* Ge3As2P [C2/m]: r²SCAN+rVV10 modulus of elasticity in shear 25.7 GPa, E 61.7 GPa, Poisson's ratio 0.20, crystallographic density Dx 4.83 g/cm³, incompressibility K 23.1 GPa, universal anisotropy index (5G_V/GR + KV/KR − 6) 4.0
* Li2YO6I [R-3, no. 148], 12 GPa: DFT (r2SCAN) theoretical smallest direct gap 4.367 eV
* NbCr2P [Cmcm]: DFT (r2SCAN) net spin moment 0.00 μ_B/atom
* BeSiSb2 [I-42d]: r²SCAN+rVV10 net spin moment 0.00 μ_B/atom
* La(111)/TiSi-terminated Ti5Si3(0001): r²SCAN+rVV10 W_sep 2.59 J m-2, min(W_sep, 2γ_metal) 1.70 J m-2, Young's contact angle 0 °, interfacial separation 2.30 angstrom
* Y8Sn5Sb [I-4]: DFT (r2SCAN) total spin magnetization with SOC 0.90 μB per formula unit
* Ti6NiGe2 [P-62m, no. 189]: DFT (r2SCAN) magnitude of e²qQ/h at the Ge site 41.4 MHz, highest zero-field quadrupole resonance frequency of the Ge nuclei 6.91 MHz
* Ba4TeSeH4 [Cmmm]: PET-MAD-S 1.6+D3(BJ) (machine-learned potential) bulk modulus 34 GPa
* cubic TiN(100) grown on rhombohedral NaRhO2(10-14): r²SCAN+rVV10 minimum atom–atom distance between film and substrate 2.07 angstrom, interface dipole (ID) 0.628 eV
* Ba2MgReN4 [P21/m]: DFT (r2SCAN) per-axis rms displacement of Ba atoms from equilibrium at 0 K 0.037 angstrom, per-axis rms displacement of Mg atoms from equilibrium at 0 K 0.051 angstrom, per-axis rms displacement of Re atoms from equilibrium at 0 K 0.028 angstrom, per-axis rms displacement of N atoms from equilibrium at 0 K 0.061 angstrom
* C6H17BiN2O5 [P-1, no. 2]: ωB97X theoretical band gap 7.66 eV
* YNbO4 [P-4m2]: RPA@r²SCAN formation energy -3.15 eV per atom
* ordered CdGeAs1.5P0.5 [C2, no. 5], temperature: 300: Boltzmann equation in PET-MAD, on a structure that the potential relaxed and DFT didn't mean lattice thermal conductivity κL at 300 K (BTE, machine learning potential) 7.71 W/(m·K), highest principal lattice thermal conductivity at 300 K from the Peierls–Boltzmann equation with a machine-learned force field 7.96 W/(m·K), κL along the lowest-κ direction at 300 K (MLIP, BTE) 7.38 W/(m·K), κL,max/κL,min at 300 K (MLIP, BTE) 1.08, κL,avg (300 K, isotopically pure, BTE, MLIP) 7.83 W/(m·K), average phonon broadening relative to mode frequency at 300 K from the BTE with a machine-learning force field 1.16 %
* SrPd4F12 [Im-3]: DFT (r2SCAN) splitting between spin-up and spin-down bands averaged over the top 1 eV of filled states 0.018 eV, average spin splitting within 1 eV above the conduction band minimum 0.015 eV, total energy of the lowest non-AM ordering minus that of the lowest AM ordering 12 meV per magnetic atom
* copper zinc tin sulphide [P-42c, no. 112], holes: r²SCAN + SOC (remark: The undoped crystal's own electrons and holes change the coefficient by 10 μV/K or more up to 10¹⁸ per cm³ at 600 K and up to 10¹⁹ at 900 K, and the second set's often at heavier doping and lower temperature too. Those values, of which some even have their sign reversed, hang on the gap, and on giving electrons and holes the same relaxation time. r2SCAN usually makes a gap too narrow. HSE06 gives these bands a gap of 1.28 eV) highest power factor normalised by the relaxation time at 300 K 16 ×10¹⁰ W/(m K² s), highest power factor normalised by the relaxation time at 600 K 38 ×10¹⁰ W/(m K² s), highest power factor normalised by the relaxation time at 900 K 54 ×10¹⁰ W/(m K² s)
* Sr2NiAg [Amm2, no. 38]: DFT (r2SCAN) absorption cross section per unit volume of a small sphere in water from 400 to 700 nm 25 μm²/μm³, absorption cross section per unit volume of a small sphere in water from 700 to 1350 nm 7.8 μm²/μm³
* Sc2GeSe [R-3m, no. 166]: DFT (r2SCAN) average linear thermal expansivity at T = 300 K 11.8 ×10⁻⁶ K⁻¹, average linear CTE (300–1000 K) 12.3 ×10⁻⁶ K⁻¹, fully quasi-harmonic thermal expansion coefficient at 300 K 12.5 ×10⁻⁶ K⁻¹, thermal expansivity due to electrons -0.1 ×10⁻⁶ K⁻¹, Gruneisen constant at 300 K 1.49, (∂P/∂T)_V at 300 K 2.8 MPa/K
* Cd4Hg2Se4TeS [Cm, no. 8]: DFT (r2SCAN) lattice parameter a 16.13 angstrom, b-axis lattice constant 4.376 angstrom, length of lattice vector c 10.39 angstrom, crystallographic density Dx 6.233 g/cm³, average nearest-neighbor distance 2.642 angstrom, conventional-cell β 105.6 °
* AgCuSb(001) slab [P4/nmm, no. 129], 12.6-Å-thick slab: vdW-DF3-opt2 (remark: doubtful) near-Fermi-level density of states (DOS, window half-width ≈ 0.2 eV) 0.461 states/eV per atom
* Sc5Cu2Bi [I4/mcm, no. 140]: DFT (r2SCAN) interband contribution to ε2 at 3 eV 11, interband contribution to ε2 at 5 eV 7.0
* ScAl2BO6 [Pnma]: DFT (r2SCAN) crystallographic density Dx 3.76 g/cm³, decomposition energy (negative if stable) 33 meV/atom, cohesive energy Ec 6.70 eV per atom
* Ca3IrSn3 [C2/m], 119Sn Mössbauer spectrum: DFT (r2SCAN) average isomer shift relative to CaSnO3 or SnO2 1.90 mm/s
* Y5Mo2O12 [Pmn21, no. 31]: r²SCAN+U mean Bader atomic volume of yttrium 12.6 Å³, mean Bader atomic volume of molybdenum 9.5 Å³, mean Bader atomic volume of oxygen 14.1 Å³
* Ti2Ga in contact with Ge(111): DFT (r2SCAN) γ_int 0.33 J m-2
* Rb2PbCoF6 [C2/m, no. 12]: r²SCAN+U Co 3d PDOS per atom integrated over occupied states 7.1, Co 3d-band center vs. VBM (occupied states) -2.14 eV, F 2p PDOS per atom integrated over occupied states 5.7, F 2p-band center vs. VBM (occupied states) -3.61 eV
* NaNbS2 [P63/mmc, no. 194]: DFT (r2SCAN) zz component of the Na electric-field-gradient tensor in its principal axis system -0.96 ×10²¹ V/m², asymmetry parameter of the electric field gradient at Na 0.00, magnitude of e²qQ/h at the Na site 2.40 MHz, highest zero-field quadrupole resonance frequency of the Na nuclei 1.20 MHz, zz component of the Nb electric-field-gradient tensor in its principal axis system -3.68 ×10²¹ V/m², asymmetry parameter of the electric field gradient at Nb 0.00
* K2SrMnBr6 [P21/c, no. 14]: r²SCAN+U+rVV10 mean Bader atomic volume of potassium 21.8 Å³, mean Bader atomic volume of strontium 19.1 Å³, mean Bader atomic volume of manganese 12.3 Å³, mean Bader atomic volume of bromine 40.7 Å³
* BaMgCoGa2 [P4/mmm, no. 123]: HISS near-Fermi-level density of states (DOS, window half-width ≈ 0.4 eV) 0.431 states/eV per atom
* C6H12O6 [P-1, no. 2]: r²SCAN+rVV10 shifted to the HSE06 gap direct absorption onset at α = 1 μm⁻¹ 7.35 eV, theoretical absorption edge offset above Eg 0.28 eV, direct absorption onset at α = 10 μm⁻¹ 8.49 eV, absorption coefficient at 589 nm from direct transitions 0.00 per μm, maximum theoretical PV efficiency for a 0.5-micrometer-thick absorber (direct absorption only) 0.0 %
* Sc3Co6CdIn2 [C2/m, no. 12]: rev-vdW-DF2 (remark: doubtful: it includes the strain energy of another functional's geometry) formation energy -0.18 eV per atom
* K3BrCl2 [P-3m1, no. 164]: r²SCAN+rVV10 shifted to the HSE06 gap direct absorption onset at α = 1 μm⁻¹ 5.94 eV, theoretical absorption edge offset above Eg 0.05 eV, direct absorption onset at α = 10 μm⁻¹ 6.96 eV, absorption coefficient at 589 nm from direct transitions 0.00 per μm, maximum theoretical PV efficiency for a 0.5-micrometer-thick absorber (direct absorption only) 0.0 %
* ZrGaTl2 [I4/mmm, no. 139]: DFT-PBEsol wavenumber of the lowest-lying optical phonon at the Brillouin zone centre (negative if imaginary) 48.14 1/cm